[r2SCAN+rVV10] monoclinic Ba3Ge3H2 [C2/m, monoclinic]: ratio of the highest to the intermediate plasma energy ħω_p = 9.0